First-principles data

Calculations on rhombohedral Al2CO (R-3m) (+2.25% (10-10) biaxial strain) with GW (G0W0@r²SCAN) yield a calculated Eg (direct) of 1.836 eV. Calculations on monoclinic Sr2Mg2P3 (C2/m) with r2SCAN yield a V/N of 24 Å3/atom. With PET-OMat-S (machine-learned potential), we obtain for tetragonal Co2Ag (I4/mmm) an isotropic shear modulus μ (Hill approximation) of 53.08 GPa, a VRH Young's modulus of 140.2 GPa, a single-crystal elastic constant C11 of 204.6 GPa, a single-crystal elastic constant C12 of 76.16 GPa, a single-crystal elastic constant C13 of 111.7 GPa and a single-crystal elastic constant C33 of 166.2 GPa. Calculations on SrHCl (P4/nmm) with r2SCAN yield an electron DOS effective mass of 0.56 m_e, a CB effective density of states at room temperature of 1.1e+19 per cm³, an energy separation to the next conduction band of 0.82 eV, a hole effective mass mh* of 8.6 m_e, a valence-band density-of-states effective mass of 13 m_e and a valence-band effective DOS at room temperature of 1.2e+21 per cm³. With r2SCAN, we obtain for the (100) surface of ErTiGe (P4/nmm) (ending in ErTiGe over ErTiGe) (remark: 4f moments left out) a local magnetic moment of the topmost Ti atoms of 0.88 μ_B. With DD-RSH-CAM, we obtain for a lead dopant on a bismuth site in monoclinic Bi2O2Se (C2/c) a (+/−) level relative to the valence band maximum of 0.91 eV and a (+/−) level's depth below the conduction band minimum of 0.73 eV. Calculations on orthorhombic MnRh (Cmmm) with r2SCAN yield a ΔEf of -0.4 eV per atom. Calculations on tetragonal Rb2Na2TeSe (P4mm) with r²SCAN+rVV10 shifted to the HSE06 gap yield a static refractive index n(0) of 1.99, a high-frequency dielectric constant ε∞ of 3.94, an index of refraction at 589 nm of 2.10, a Δn(λ → ∞) of 0.027, a birefringence at 589 nm of 0.032 and a νd of 10. Calculations on the SnTe(100)/KAs(001) interface with r²SCAN+rVV10 with HSE06 band edges yield a valence band offset of SnTe with respect to KAs of 0.518 eV and a conduction band offset of SnTe with respect to KAs of -0.573 eV. With r²SCAN+SOC, we obtain for Sr6InCr(BO3)6 (R-3) a spin-only saturation magnetization μ₀M_s of 0.09 T. Calculations on monoclinic La4N2S3 (C2/m) (600 K) with r²SCAN+rVV10 yield a size of cubic forces relative to harmonic forces in per cent for classical thermal motion of 21, a four-phonon share of heat-carrying phonon scattering in per cent of 11 and a wave-like tunneling share of κL in percent of 6. With DD-RSH-CAM, we obtain for an oxygen vacancy in trigonal Mg4Sb2O9 (P-3c1) (6f site at (0.29, 0, 0.25)) a (2+/+) level relative to the valence band maximum of 4.21 eV, a (2+/+) level's depth below the conduction band minimum of 2.45 eV, a (+/0) level relative to the valence band maximum of 4.46 eV, a donor ionization energy (+/0) of 2.19 eV and an acceptor ionization energy (0/−) of 6.17 eV. Calculations on orthorhombic GaAlAsN (Pmc2_1) with TPSS yield a mean density of states in a window of roughly ±0.2 eV centred on EF of 0.019 states/eV per atom. Calculations on orthorhombic Sr2PtZn3 (Fmmm) with r2SCAN yield a K0 of 48 GPa. Calculations on SrPd2As2 (I4/mmm) with r2SCAN yield a hyperbolic window width of 0.00 eV and a mean interband ε″ (800–2500 nm) of 21. Calculations on rhombohedral Cs2TlSbF6 (R3) with HSE06 yield a calculated minimum vertical gap between the valence and conduction bands of 4.99 eV, a calculated band gap including spin-orbit coupling of 4.52 eV and a calculated minimum direct band gap with spin-orbit coupling of 4.53 eV.